Calculated properties

r²SCAN run on Sc2TiAl6 (I41/amd, no. 141) (remark: the magnetic order is undecided) finished: total magnetic moment = 0.00 μB per formula unit
OFR2 run on Co2CuGe2 (P-6m2) (remark: the magnetic order is undecided) finished: magnetic moment per formula unit = 0.00 μB
PBEsol run on Pt2Ni2CoRu3 (I4mm, no. 107) (remark: another spin order may be lower) finished: net moment per formula unit = 0.81 μB
PBE run on LaThH8 (P4/mmm, no. 123) finished: total spin moment = 0.00 μB per formula unit
r²SCAN run on CaAu4Bi (F-43m, no. 216) finished: total moment μ_tot = 0.00 μB per formula unit
r2SCAN+rVV10 run on CsI4 (P21/c, no. 14) finished: net moment per formula unit = 0.00 μB
r²SCAN run on CrFeNi2 (I4/mmm, no. 139) finished: total magnetic moment per formula unit = 0.00 μ_B
HSE06 run on Au4Mo5O17 (P-1, no. 2) finished: magnetic moment = 0.00 μB/formula unit
r2SCAN+rVV10 run on TiMn3RuP4 (Cmcm, no. 63) (remark: the magnetic order is undecided) finished: total magnetic moment = 0.00 μB per formula unit
r²SCAN run on Co2RuAl3 (P-3m1) finished: net magnetic moment = 0.00 μB/formula unit
PBEsol run on Na4NpO5 (I4/m, no. 87) (remark: other calculations of this phase find no net moment) finished: total spin moment = 1.0 μB per formula unit
optB88-vdW run on FePdNi6 (P-6m2, no. 187) finished: total magnetic moment = 6.63 μB/formula unit
r2SCAN+rVV10 run on Pb12Bi2Se15 (Cmcm, no. 63) finished: total spin moment per formula unit = 0.00 μB
r2SCAN+rVV10 run on KSrRh3PtBi4 (P4/nmm, no. 129) finished: net magnetic moment = 0.00 μB per formula unit
LDA run on Ti3Co5 (P4/mmm, no. 123) (remark: another spin order may be lower) finished: magnetic moment = 4.42 μB/formula unit
r2SCAN+rVV10 run on C32H32CuN2O10 (P-1) finished: total moment μ_tot = 1.00 μB per formula unit
HSEsol run on AgMgGaSe3 (Cm, no. 8) finished: total magnetic moment = 0.00 μB per formula unit
r²SCAN run on BaCu6As2 (P4/mmm, no. 123) finished: magnetic moment = 0.00 μB/formula unit
r2SCAN+rVV10 run on Cu2FeInTe4 (I-4, no. 82) finished: net magnetic moment = 0.00 μB/formula unit
r2SCAN+rVV10 run on Cs2KBiF6 (Fm-3m) finished: total magnetic moment = 0.00 μB per formula unit
r2SCANh run on InSbO3 (Pnma) finished: total spin moment per formula unit = 0.00 μB
r²SCAN run on LiCuZnS2 (P3m1, no. 156) finished: total magnetic moment = 0.00 μB per formula unit
r2SCAN+rVV10 run on Co2Cu3 (R-3m, no. 166) (remark: other calculations of this phase find no net moment) finished: net moment = 3.58 μB/formula unit
PBEsol run on In2TeSe2 (Cc) finished: net moment per formula unit = 0.00 μB
r2SCAN+rVV10 run on AuScO2 (R-3m, no. 166) finished: magnetic moment = 0.00 μB/formula unit
r2SCAN+rVV10 run on AgCu3In4Se8 (P1) finished: total spin moment = 0.00 μB per formula unit
PBEsol run on MnS2 (Pnnm) finished: magnetic moment = 0.00 μB per formula unit
r²SCAN run on Rh3Ni5 (Cmmm, no. 65) finished: total moment μ_tot = 6.97 μB per formula unit
MS2 run on Sr2ZrRuO6 (I4/m, no. 87) (remark: another spin order may be lower) finished: total spin moment per formula unit = 2.0 μB
r2SCAN+rVV10 run on BaCuGeO (I4/mmm, no. 139) finished: net moment per formula unit = 0.00 μB
r2SCAN+rVV10 run on CsInSeCl2 (Pnma) finished: total spin moment = 0.00 μB per formula unit
PBEsol run on Mn2RuCoGe2 (P-6m2) (remark: another spin order may be lower) finished: net moment per formula unit = 5.59 μB